Computed values

Within DFT (PBEsol), the (100) surface of HfTi2Co4Sn2Sb [Imm2] is found to have a surface energy σ of 1.9 J m⁻².

Within r2SCAN meta-GGA, Cu5Au [Cm] (remark: metallic, and in good metals electrons carry most of the heat) is found to have a B/G of 3.56, a longitudinal acoustic velocity of 4.38 km/s, a vt of 1.98 km/s, an average sound velocity of 2.23 km/s, a θD of 285 K and a κL,min of 0.86 W/mK.

Ba2MnTiS6 [R-3m] was studied in r2SCAN meta-GGA (remark: has imaginary modes; may be too low, without LO-TO splitting), where its highest phonon frequency ω_max equals 382 cm^-1.

orthorhombic Ti₃NbRu₃Co [No. 38] was studied in MACE-MPA-0 (machine-learned potential) (remark: without LO-TO splitting), where its top zone-centre optical mode equals 317 cm^-1.

monoclinic LuYO₃ [No. 11] (in the unit cell of LaYO₃) was studied in r²SCAN+D3(BJ), where its wavenumber of the lowest-lying optical phonon at the Brillouin zone centre (negative if imaginary) equals -55.14 cm^-1, its one-third of the trace of the high-frequency dielectric tensor equals 3.303 and its isotropically averaged refractive index n(λ → ∞) equals 1.817.

Electrons in the conduction band of rhombohedral Rb₃(B₁₂H₁₂)Br [No. 166] was studied in HSE06 + SOC, where its Seebeck coefficient at 300 K and a carrier concentration of 1e+18 cm⁻³ equals -384 uV/K, its Seebeck coefficient at 300 K and a carrier concentration of 1e+19 cm⁻³ equals -195 uV/K and its Seebeck coefficient at 300 K and a carrier concentration of 1e+20 cm⁻³ equals -59 uV/K.

Within r2SCAN meta-GGA, BaSnGe [P21/c] is found to have a ρ of 5.37 g cm⁻³, an energy above the lowest-energy combination of other phases of 42 meV atom⁻¹ and an energy of cohesion of 3.66 eV/atom.

trigonal Fr₂NaCoH₆ [No. 164] was studied in r2SCAN meta-GGA, where its H quadrupolar coupling constant CQ (absolute value) equals 0.065 MHz and its highest zero-field quadrupole resonance frequency of the H nuclei equals 0.051 MHz.

hexagonal ScAl₂B₆ [No. 191] was studied in r2SCAN meta-GGA, where its ρ equals 3.38 g cm⁻³, its energy above the lowest-energy combination of other phases equals 38 meV atom⁻¹, its energy of cohesion equals 5.71 eV/atom and its density of states at the Fermi level equals 0.18 per eV per atom.

Lu2O2ICl [C2/m] was studied in r²SCAN+rVV10, where its occupation n_5p per I atom equals 5.3, its occupied I 5p band center relative to the valence band maximum equals -1.24 eV, its occupation n_3p per Cl atom equals 5.4 and its occupied Cl 3p band center relative to the valence band maximum equals -2.40 eV.

Holes in PbTaF7 [P21/m] was studied in HSE06 + SOC, where its Seebeck coefficient at 900 K and a carrier concentration of 1e+18 cm⁻³ equals 778 uV/K, its Seebeck coefficient at 900 K and a carrier concentration of 1e+19 cm⁻³ equals 580 uV/K, its Seebeck coefficient at 900 K and a carrier concentration of 1e+20 cm⁻³ equals 381 uV/K and its Seebeck coefficient at 900 K and a carrier concentration of 1e+21 cm⁻³ equals 184 uV/K.

Within r2SCAN meta-GGA, orthorhombic WOs [No. 51] is found to have a heat of formation of 0.1 eV/atom.

trigonal GdGeRuO₆ [No. 149] (temperature: 300) was studied in Boltzmann equation in PET-OMat, on a structure that the potential relaxed and DFT didn't, where its ratio of coherences' conductivity κC to total lattice thermal conductivity at 300 K (Boltzmann equation, machine-learned force field) equals 3.95 %, its four-phonon scattering fraction for heat-carrying phonons at 300 K (BTE, MLIP) equals 5.1 %, its MFP below which phonons contribute 50% of κ_lat at 300 K (ML potential, BTE) equals 27.8 nm, its lattice contribution to the a-axis thermal conductivity at 300 K (MLFF + BTE) equals 6.23 W/mK, its b-axis lattice thermal conductivity at 300 K (machine-learned interatomic potential, phonon BTE) equals 6.23 W/mK and its lattice thermal conductivity along the c axis at 300 K (BTE, MLIP) equals 5.38 W/mK.

Within r2SCAN meta-GGA, orthorhombic Ni₃As₂ [No. 72] is found to have a G of 58.3 GPa, a Young's modulus (Y) of 154 GPa, a Poisson's ratio ν of 0.32, a ρ of 8.20 g cm⁻³, a bulk modulus of 146 GPa and a universal anisotropy factor AU of 0.79. Experimentally, Ni3As2 (tetragonal) has a density of 7.86 g/cm³ (273 K).

monoclinic K₂CaPaSe₄ [No. 10] was studied in HSE06 hybrid DFT, where its calculated band gap equals 2.2 eV.

Within r²SCAN with the coupling to phonons, Hf4C3N [R-3m] is found to have a r2SCAN Sommerfeld coefficient of 3.63 mJ/(mol K²).

Within r²SCAN+rVV10, a cubic dysprosium dihydride (111)/cubic germanium telluride (111) junction (remark: this method failed a lab check: work of separation) is found to have an interfacial work of separation of 0.95 J m⁻².

Within r²SCAN+rVV10, monoclinic C₁₀H₄Br₂O₃ [No. 14] is found to have a minimum carbon–hydrogen bond distance d_min of 1.08 Å, a minimum carbon–oxygen bond distance d_min of 1.22 Å, a C–C nearest-neighbor distance of 1.36 Å and a minimum carbon–bromine bond distance d_min of 1.88 Å.

monoclinic Ba₂LaMoO₆ [No. 14] was studied in r²SCAN+U, where its G equals 41.1 GPa, its Young's modulus (Y) equals 111 GPa, its Poisson's ratio ν equals 0.35, its ρ equals 6.29 g cm⁻³, its bulk modulus equals 127 GPa and its universal anisotropy factor AU equals 0.70.

Pt2Te [P63/mmc] was studied in PBEsol + SOC, where its critical temperature for superconductivity with Coulomb parameter μ* = 0.10 equals 0.83 K and its critical temperature for superconductivity with Coulomb parameter μ* = 0.16 equals 0.17 K.

Within r²SCAN+rVV10, rhombohedral CaBi₂Te₄ [No. 166] is found to have an electron affinity of an isolated layer of 4.11 eV, a vertical distance between the top and bottom atoms of a layer of 11.22 Å, a layer strain upon isolation from the bulk of -0.3 %, a repeat distance per layer in the bulk of 14.23 Å and a shortest interatomic distance between layers of 3.96 Å.

Within DFT (PBEsol), rhombohedral PdAuSn [No. 160] is found to have a heat of formation of -0.2 eV/atom.

Sb on Se's site in příbramite (CuSbSe2) [Pnma] (site 4c at 0.12 0.25 0.32) was studied in r²SCAN+rVV10 with HSE06 band edges, where its number of unpaired spins in charge state 0 equals 1 and its number of unpaired spins in charge state -1 equals 0.00.

Within r2SCAN meta-GGA, Ta3Ga7 [C2/m] is found to have an unscreened Drude plasma energy of 3.30 eV, a smallest eigenvalue of the unscreened plasma frequency tensor of 2.93 eV, a lowest plasmon energy ħω_pl of 17.69 eV, a solar energy absorption of an opaque layer of 42 %, a visible light transmittance of a 10 nm film of 19 % and a hyperbolic bandwidth of 0.00 eV.

Within r²SCAN+rVV10, orthorhombic RuBr₃Cl [No. 63] is found to have a ΔE_hull of 0.0 meV atom⁻¹, an energy of cohesion of 2.96 eV/atom and a ρ of 4.76 g cm⁻³.

Within r2SCAN meta-GGA, monoclinic RbHg₃F₇ [No. 12] is found to have a heat of formation of -1.8 eV/atom.

Within r²SCAN+rVV10 with HSE06 band edges, a Te vacancy in tetragonal Ca₃SnTe₄ [No. 123] (Wyckoff 1d, x = 0.5, y = 0.5, z = 0.5) is found to have a ZPL position for hole capture by a center of charge -1 of 0.78 eV, a relaxation energy E_rel (hole capture, initial charge -1) of 0.37 eV, a mean phonon energy Eph for capture of a hole by the -1 charge state of 11 meV, a lower bound on the HR factor for hole capture at charge -1 of 34.6, a classical hole capture barrier (q = -1) of 0.11 eV and an emission maximum assuming radiative hole capture by a center of charge -1 of 0.41 eV.

triclinic C₁₃H₁₇NO₃SSe₂ [No. 2] was studied in r²SCAN+rVV10 shifted to the HSE06 gap, where its calculated onset energy in excess of the band gap Eg equals 0.03 eV, its lowest photon energy with direct absorption coefficient α_dir ≥ 10 μm⁻¹ equals 5.08 eV, its absorption coefficient at 589 nm from direct transitions equals 0.00 per μm and its ideal solar cell efficiency for a 0.5 μm thick absorber with direct absorption only equals 5.4 %.

Zn3Hg3S5Se [P1] was studied in r2SCAN meta-GGA, where its direction-averaged hole mass mh (harmonic mean) equals 0.274 m0.

Within r2SCAN meta-GGA, orthorhombic ThP₂ [No. 62] is found to have a cell volume per atom of 22 Å3/atom.

Within r2SCAN meta-GGA, Cu2Hg2SF6 [Fd-3m] is found to have a lightness in the CIE L*a*b* color space of 33, a CIELAB a* of 5, a b* of -6 and a C* value in CIELAB color space of 8.

Within DFT (PBEsol), monoclinic Ba₂InTe₄ [No. 11] (remark: without LO-TO splitting) is found to have a top zone-centre optical mode of 189 cm^-1.